When HfSnO4 (No. 47) is calculated with HSE06, the volume is 12.3 Å³ per atom.

We ran r²SCAN on LaScMgPt2 (I-4m2) and found that its volume is 21.9 Å³ per atom.

We ran r²SCAN on B2 PdSc and found that its root-mean-square displacement of Sc along one axis at 298 K is 0.091 angstrom and its root-mean-square displacement of Pd along one axis at 298 K is 0.122 angstrom.

When Y4SbAsTe2 (P2/m) is calculated with r²SCAN+rVV10, the per-atom electron population of the occupied Y(4d) states is 2.1, the per-atom electron population of the occupied Sb(5s) states is 1.5, the mean energy of the filled antimony 5s states measured from the Fermi level is -10.03 eV, the per-atom electron population of the occupied Sb(5p) states is 3.9, the mean energy of the filled antimony 5p states measured from the Fermi level is -3.07 eV and the per-atom electron population of the occupied As(4s) states is 1.5.

We ran r²SCAN on Nb3LaO9 (No. 12) and found that its Bader volume averaged over La sites is 17.0 Å^3, its Bader volume averaged over Nb sites is 9.1 Å^3 and its Bader volume averaged over O sites is 14.8 Å^3.

We ran vdW-DF-cx on InAlGa2N2As2 (No. 6) and found that its formation energy is -0.43 eV atom⁻¹.

When InNi7Ca2P3 (No. 119) is calculated with r²SCAN, the Fermi-level density of states is 0.53 per eV per atom.

When the (010) surface of Ba3Zn3Ga2 (Cmcm) is calculated with RPBE (remark: relaxed again to a volume 8% larger than its try's), the Ead of N using RPBE is -0.44 eV.

When Ba3SiO5 (No. 215) is calculated with r²SCAN, the maximum TSM electromechanical coupling k² is 9.7 %, the largest effective e31 of a substrate-clamped film is 0.80 C/m² and the maximum energy harvesting figure of merit is 4.6 GPa.

We ran HSE06 on Ge6SiC (No. 156) (under biaxial strain of +0.75% in the (0001) plane) and found that its density of states within about 0.2 eV of the Fermi energy is 0.062 states/eV per atom, its strain energy per atom is 1.392 meV per atom and its average in-plane stress (σxx + σyy)/2 (tensile > 0) is 1.462 GPa.

When the S_Cd defect in Cd2SeS (No. 156) (Wyckoff position 1b at (1/3, 2/3, 0.48), growth conditions that minimize the defect formation energy) is calculated with r²SCAN+rVV10 with HSE06 band edges, the energy of formation for net charge +2 with the electron chemical potential at the VBM is 1.35 eV, the energy of formation for net charge +1 with the electron chemical potential at the VBM is 1.50 eV, the energy of formation for net charge 0 with the electron chemical potential at the VBM is 2.06 eV, the energy of formation for net charge -1 with the electron chemical potential at the VBM is 3.18 eV and the energy of formation for net charge -2 with the electron chemical potential at the VBM is 4.68 eV.

We ran r²SCAN on AlIr2YLa (No. 44) and found that its R(450 nm) is 44 %, its R(550 nm) is 42 %, its R(633 nm) is 49 % and its R(650 nm) is 51 %.

When the (100) surface of Heusler YAu2In (Fm-3m) (ending in half a plane of Au over YIn) is calculated with r²SCAN, the electron work function is 4.27 eV.

When NpTlNa2Br6 (No. 146) is calculated with HSE06, the computed band-gap energy is 3.78 eV.

When Ba2SrNpS6 (P21/c) is calculated with HSE06, the computed minimum direct energy gap is 1.76 eV.

We ran r²SCAN on Zn2V (No. 139) and found that its magnitude of the Zn quadrupole coupling constant is 8.25 MHz and its maximum zinc nuclear quadrupole resonance (NQR) frequency is 2.47 MHz.

We ran Boltzmann equation in r²SCAN+U on fresnoite-type V3Rb2O8 and found that its κC/(κP + κC) at T = 300 K (r2SCAN+U phonon BTE) is 50.56 % and its mean relative phonon linewidth at 300 K (BTE, r2SCAN+U) is 6.97 %.

When Al2GaP3 (No. 156) (under uniaxial strain of -0.8% in the [0001] direction) is calculated with GFN1-xTB (tight binding) (remark: without LO-TO splitting), the highest Γ-point phonon frequency is 398 cm^-1.

We ran r²SCAN+rVV10 shifted to the HSE06 gap on PrO(NO3) (Aem2) and found that its index of refraction for a-polarized light (589 nm) is 1.86, its refractive index nb at 589 nm is 1.92 and its RI at 589 nm (along c) is 1.81.

When FeRb3S3 (No. 64) (at T = 300 K) is calculated with r²SCAN+rVV10, the frequency ω at which the normalized cumulative κL reaches 50% is 24 cm^-1 and the frequency ω at which the normalized cumulative κL reaches 90% is 68 cm^-1.

We ran r²SCAN+SOC on mobile holes (h⁺) in Bi2Ba5O2 (No. 123) (remark: The undoped crystal's own electrons and holes change the coefficient by 10 μV/K or more up to 10¹⁸ per cm³ at 300 K, up to 10¹⁹ at 600 K and up to 10¹⁹ at 900 K, and the second set's often at heavier doping and lower temperature too. Those values hang on the gap, and on giving electrons and holes the same relaxation time. r2SCAN usually makes a gap too narrow. HSE06 gives these bands a gap of 0.16 eV) and found that its max. power factor/τ (Seebeck magnitude ≥ 100 μV/K, T = 300 K) is 1.6 ×10¹⁰ W/(m K² s) and its max. power factor/τ (Seebeck magnitude ≥ 100 μV/K, T = 600 K) is 7.7 ×10¹⁰ W/(m K² s).

When Al4Ga5Ag (No. 12) is calculated with r²SCAN, the bare plasma frequency ωpl is 7.02 eV, the rms Fermi velocity ⟨v_F²⟩^(1/2) is 10.1 ×10⁵ m/s, the product of resistivity and mean free path is 10.9 ×10⁻¹⁶ Ω m², the lowest plasma frequency ωp is 5.14 eV, the maximum plasma energy ħω_p is 8.26 eV and the resistivity–mean free path product along the best axis is 8.45 ×10⁻¹⁶ Ω m².

When LaNiCuGaSn (P4/nmm) is calculated with r²SCAN, the perceptual lightness L* is 74, the colour parameter a* is 7, the CIE b* is 3 and the C*ab is 7.

When GaYB2O6 (No. 148) is calculated with HSE06, the formation energy is -2.78 eV atom⁻¹.

When (NH3OH)2TiF6·2H2O (P21/c) is calculated with r²SCAN+U+rVV10, the energy separation ΔE to the next valence band is 0.00 eV.

When tetragonal NbP(103) grown on hexagonal CdSe(10-10) is calculated with r²SCAN+rVV10 (remark: this method failed a lab check: work of separation), the W_sep is 0.67 J m-2.

We ran r²SCAN+U on Cr2NiGeO6 (No. 146) and found that its formation energy is -2.00 eV atom⁻¹.

We ran r²SCAN on Ag2Zn6Ga3 (P-1) and found that its bare plasma frequency ωpl is 6.99 eV, its rms Fermi velocity ⟨v_F²⟩^(1/2) is 10.9 ×10⁵ m/s, its product of resistivity and mean free path is 11.7 ×10⁻¹⁶ Ω m², its lowest plasma frequency ωp is 6.00 eV, its maximum plasma energy ħω_p is 7.61 eV and its resistivity–mean free path product along the best axis is 9.58 ×10⁻¹⁶ Ω m².

When IrCrSbO6 (No. 102) is calculated with r²SCAN+U, the conduction-band effective mass is 6.00 m_e.

When GaCoRbF6 (No. 149) is calculated with r²SCAN, the largest local spin magnetic moment μ_spin is 2.692 Bohr magnetons.

When Ta6S (P-1) is calculated with r²SCAN, the theoretical density is 15.17 g/cm^3, the energy relative to competing phases is -1 meV per atom, the atomization energy per atom is 7.56 eV atom⁻¹ and the DOS at EF is 0.50 per eV per atom. When Ta6S (C2/c) is measured, the density is 15.18 g/cm³ (X-ray density).

We ran r²SCAN on Fe4Pd3Pt (Pmma) and found that its saturation magnetic polarisation Js is 1.48 T and its spin polarization P at the Fermi energy is -61 %.